Computed values

Task: estimate the r²SCAN result for BaHf₄N₆ (Cmcm).
Answer: elastic constant (C44) 123 GPa, elastic constant (C55) 87.0 GPa and elastic constant (C66) 94.4 GPa